Calculated properties

According to PET-OMAD-S (machine-learned potential), Al₂PSb (space group P4̄m2) has a cell volume of 97.71 Å³ and a number of atoms in the cell of 4. According to optB86b-vdW+U, MnNiPdO6 (space group P312) has a unit cell volume (9 atoms) of 96.22 Å³. According to r2SCAN meta-GGA, Mo₂N₄Zn₃ (space group R3̄m) has a unit cell volume (hexagonal axes) of 305.9 Å³ and a number of formula units Z of 3. According to HSE06 hybrid DFT, P₂Ru₂Y (space group I4/mmm) has a conventional cell volume of 153.2 Å³ and a number of atoms in the cell of 10. According to r²SCAN+rVV10, CoGaTe₅Y (space group P1) has a unit-cell volume (Z = 8) of 1894 Å³ and a volume per atom of 29.60 Å³. At the HSE06 hybrid DFT level, Li2CdZn2Ge3P4S4 (space group P-4) shows a unit-cell volume of 331.4 Å³ and a number of atoms in the cell of 16. According to r2SCAN meta-GGA, Mg3Zn2Ga (space group Cmmm) has a unit cell volume of 213.4 Å³ and a number of formula units Z of 2. According to DFT (PBE), PbSe₂Sn (space group P4/nmm) has a volume of the conventional unit cell of 231.7 Å³, a number of formula units Z of 2 and a volume per atom of 28.96 Å³. According to r²SCAN+D4, cubic CaF₃K has a conventional cell volume (5 atoms) of 86.35 Å³. According to DFT (PBEsol), C15 Ni₂Zr has a volume of the conventional unit cell (Z = 8) of 320.7 Å³. According to DFT (PBE), CsRbNa4B2O6 (space group Pmm2) has a cell volume of 205.6 Å³ and a number of atoms in the cell of 14. According to DFT (PBE), cubic K2SiF6 (space group Fm-3m) has a unit-cell volume of 568.4 Å³, a number of formula units Z of 4 and a volume per atom of 15.79 Å³. At the DFT (PBEsol) level, CdMg₂Ni₃Zn₂ (space group Immm) shows a unit-cell volume of 219.4 Å³, a number of atoms in the cell of 16 and a volume per atom of 13.71 Å³. At the SevenNet-0 (machine-learned potential) level, FeHI (space group P6₃/mmc) (remark: not the ground state; doubtful: it relaxed to a cell whose proportions differ from the given one's by over 8%) shows a unit cell volume (Z = 2) of 111.0 Å³. At the r2SCAN meta-GGA level, Ti4AlSn (space group P-6m2) shows a volume of the unit cell of 104.2 Å³, a number of formula units Z of 1 and a volume per atom of 17.37 Å³. According to PW91, Ge₅MoSiW₂ (space group C2) has a cell volume V of 274.6 Å³, a number of atoms in the cell of 18 and a volume per atom of 15.26 Å³.